DFT results

tetragonal Co2Pt4AuCu intermetallic in P4mm by MS1 -> magnetic moment per formula unit 4.99 μB
Li3NpPu2Se6 in C2/m by r²SCAN -> net magnetic moment 14.00 μB/formula unit
trigonal nickel indium selenide NiIn2Se4 in P-3m1 by r²SCAN+rVV10 -> net magnetic moment 0.00 μB/formula unit
rhombohedral manganese oxide Mn5O8 in R-3 by HSE06 -> total spin moment 3.00 μB/formula unit
triclinic cobalt oxide Co7O8 in P1 by r²SCAN+U (remark: the magnetic order is undecided) -> total spin moment 0.48 μB per formula unit
cubic TaRuCoNi intermetallic in F-43m by PBEsol (remark: another spin order may be lower) -> magnetic moment 1.94 μB/formula unit
LiSbTeO6 in R3 by vdW-DF-cx -> magnetic moment per formula unit 0.00 μB
trigonal gold gallium antimonide Au2Ga5Sb in P-3m1 by r²SCAN+rVV10 -> total spin moment 0.00 μB per formula unit
cubic zinc beryllium selenide ZnBe3Se4 in P-43m by r²SCAN -> net magnetic moment per f.u. 0.00 μ_B
Rh2NiSb in I4/mmm by PBEsol+SOC -> total magnetic moment 0.35 μB per formula unit
Sc2Ru3Cu in R-3m by r²SCAN -> magnetic moment 0.88 μB per formula unit
monoclinic barium manganese cobalt arsenide Ba2Mn3CoAs4 in C2/c by r²SCAN -> magnetic moment per formula unit 0.00 μB
MnRhPt6 in P4/mmm by r²SCAN -> net moment per formula unit 0.00 μB
KSc22C17 in P-1 by r²SCAN -> net moment 0.00 μB/formula unit
C15 ErPt2 by r²SCAN (remark: 4f moments left out) -> magnetic moment per formula unit 0.00 μB
monoclinic CoPt2Ni intermetallic in C2/m by HSE06 (remark: another spin order may be lower) -> total magnetic moment 3.34 μB/formula unit